DFT results

Task: estimate the r²SCANh result for AgLiSc2Te4 (space group #46).
Answer: calculated minimum direct band gap 1.167 eV

Task: estimate the HSE06+SOC result for conduction electrons in BaCaSn (space group #62).
Answer: largest ratio of power factor to scattering time at 300 K with a thermopower of at least 100 μV/K in magnitude 3.2 ×10¹⁰ W/(m K² s) and largest ratio of power factor to scattering time at 600 K with a thermopower of at least 100 μV/K in magnitude 9.1 ×10¹⁰ W/(m K² s)

Task: estimate the r2SCAN result for C2CsO6Tb (space group #15) (remark: 4f levels left out).
Answer: E_hull 0.0 meV per atom and mass density 4.78 g/cm3

Task: estimate the r2SCAN result for CaInMg (space group #62).
Answer: ε2^inter(3 eV) 8.2 and ε2^inter(5 eV) 4.3

Task: estimate the HSE06 result for the (10-10) surface of Sr3Ga3Ge2NbO14 (space group P321) (ending in O over Sr, from the bulk band edges).
Answer: surface electron affinity 2.98 eV

Q: What does r2SCAN give for AcBa2O5Tl (space group #36)?
A: The m*h,a is 1.4 m₀ and the m*h,∥c is 3.4 m₀.

Task: estimate the r²SCAN with HSE06 band edges result for the N_O defect in Ca2Ge3O8 (space group #12) (Wyckoff site 4i, x = 0.1, y = 0, z = 0.4) (remark: further charges may be stable).
Answer: N_unpaired (q = 0) 1 and N_unpaired (q = -1) 0.00

Q: What does r²SCAN+rVV10 give for Cu3GaTe4 (space group R3m)?
A: The Cu 3d partial density of states at the Fermi level per eV per Cu atom is 0.38, the Ga 4s partial density of states at the Fermi level per eV per Ga atom is 0.057, the Ga 4p partial density of states at the Fermi level per eV per Ga atom is 0.072, the Te 5s partial density of states at the Fermi level per eV per Te atom is 0.017 and the Te 5p partial density of states at the Fermi level per eV per Te atom is 0.68.

Task: estimate the r2SCAN result for F6ReSn (space group #225).
Answer: mean Re spin magnetic moment including the spin polarization it induces 3 μ_B

Q: What does r2SCAN give for CCo2In2La2 (space group #12) (remark: The state that began with all its spins parallel has lost its moments, and lies 5.2 meV per spin above this order in r2SCAN, which is far less than parallel spins do in the model. So its spins don't follow the model, and none of these values can be relied on)?
A: The mean Co spin magnetic moment including the spin polarization it induces is 0.48 μ_B.

Q: What does r²SCAN+SOC give for Rb2TeSe4 (space group C2/m) (remark: The undoped crystal's own electrons and holes change the coefficient by 10 μV/K or more up to 10¹⁸ per cm³ at 900 K, and the second set's often at heavier doping and lower temperature too. Those values hang on the gap, and on giving electrons and holes the same relaxation time. r2SCAN usually makes a gap too narrow. HSE06 gives these bands a gap of 1.62 eV)?
A: The equilibrium electron-hole pair density of the undoped crystal at 600 K is 3e+15 cm⁻³ and the equilibrium electron-hole pair density of the undoped crystal at 900 K is 2.5e+17 cm⁻³.

Q: What does r²SCAN+U+rVV10 give for Na2Ni(C5O5)2·6H2O (space group #2)?
A: The Nv at 300 K is 9e+19 cm⁻³, the E(VB) − E(VB−1) in the spin channel of the valence-band maximum is 0.29 eV and the ΔE to VB top of opposite spin is 0.04 eV.

Task: estimate the r2SCAN result for Bi5Nb2O12 (space group #12).
Answer: E_hull 111 meV per atom, energy of cohesion 4.87 eV/atom, mass density 8.32 g/cm3 and formation energy E_f calculated with spin–orbit coupling (SOC) -1.668 eV/atom

Q: What does r²SCAN+SOC give for conduction electrons in N2OZr2 (space group #1)?
A: The Seebeck coefficient (1e+18 cm⁻³ doping, 900 K) is -592 μV/K, the Seebeck coefficient (1e+19 cm⁻³ doping, 900 K) is -394 μV/K, the Seebeck coefficient (1e+20 cm⁻³ doping, 900 K) is -205 μV/K and the Seebeck coefficient (1e+21 cm⁻³ doping, 900 K) is -50 μV/K.

Task: estimate the r²SCAN with HSE06 band edges result for the H_i defect in O4SnTi (space group #8) (remark: further charges may be stable).
Answer: free-to-bound emission linewidth at 300 K (hole capture in charge state 0) 0.61 eV

Q: What does r2SCAN give for Hf7Sc (space group #71)?
A: The Fermi-level density of states g(EF) in the presence of SOC is 0.45 per eV per atom and the atomisation energy per atom including spin-orbit effects is 5.75 eV/atom.